* BAlP2 (space group P-4m2): SevenNet-l3i5 (machine-learned potential) cell volume V (Z = 1) 59.45 Å³
* VTa3 (space group Cmmm): PBE cell volume V (Z = 2) 137.6 Å³
* PtCo4Ti3 (space group R-3m): PBEsol cell volume V (hexagonal axes) 297.9 Å³, number of atoms in the cell 24, volume per atom 12.41 Å³
* Rh6RuFe (space group P4/mmm): r2SCAN cell volume V (Z = 1) 108.5 Å³, volume per atom 13.56 Å³
* UScO4 (space group Ibam): r2SCAN cell volume V 283.9 Å³, number of atoms in the cell 24, volume per atom 11.83 Å³
* ScLuAl2O6 (space group P-6m2): SevenNet-l3i5 (machine-learned potential) cell volume V (10 atoms) 120.3 Å³
* Ta6C3N (space group R3): MACE-MPA-0 (machine-learned potential) cell volume V (hexagonal axes) 382.6 Å³, number of formula units Z 3
* ThC2 (space group P3121): r2SCAN+rVV10 cell volume V 138.8 Å³, number of atoms in the cell 9
* Ag5PdLa6 (space group Cmmm): r2SCAN cell volume V 653.8 Å³, number of formula units Z 2
* GaInCu2O4 (space group P-3m1): r2SCAN cell volume V 98.40 Å³, number of formula units Z 1
* AlGaAu2Ba (space group P4/nmm): r2SCAN cell volume V (10 atoms) 228.1 Å³, volume per atom 22.81 Å³
* Ni3TiGeSi3 (space group Pm): PET-OMat-S (machine-learned potential) (remark: doubtful: it relaxed to a cell whose proportions differ from the given one's by over 8%) cell volume V (8 atoms) 108.7 Å³
* Mg2RbBO3Br2 (space group R32): SevenNet-l3i5 (machine-learned potential) cell volume V (hexagonal axes) 682.9 Å³, number of atoms in the cell 27, volume per atom 25.29 Å³
* HfPd2Ag (space group I4/mmm): PET-OMat-S (machine-learned potential) cell volume V (Z = 2) 134.1 Å³
* AuIrFe16 (space group C2/m): MACE-MPA-0 (machine-learned potential) cell volume V 450.3 Å³, number of atoms in the cell 36
* TiW2S5Te (space group Cm): HSE06+D3 cell volume V (18 atoms) 357.0 Å³, volume per atom 19.83 Å³
* Ga2Zn2Sr (space group P4/nmm): r2SCAN cell volume V (10 atoms) 201.8 Å³
* In2As (space group P63/mmc): MACE-MPA-0 (machine-learned potential) cell volume V (Z = 2) 147.3 Å³
* Mn3Sc2HfGe3 (space group Amm2): PBEsol cell volume V (18 atoms) 280.9 Å³
* CrMo6WN8 (space group Pm): PET-OMat-S (machine-learned potential) cell volume V (16 atoms) 158.0 Å³
* SnCr12Si3 (space group Fm-3): PBEsol cell volume V 747.4 Å³, number of formula units Z 4
* RbNbF3 (space group Pm-3m): PET-OMat-S (machine-learned potential) cell volume V (Z = 1) 89.48 Å³
* Au5Ag2K2Rb (space group Cmmm): r2SCAN cell volume V 546.2 Å³, number of formula units Z 2
* Nb3Hf3CN5 (space group P2/m): PET-MAD-S 1.6 (machine-learned potential) cell volume V (Z = 1) 136.4 Å³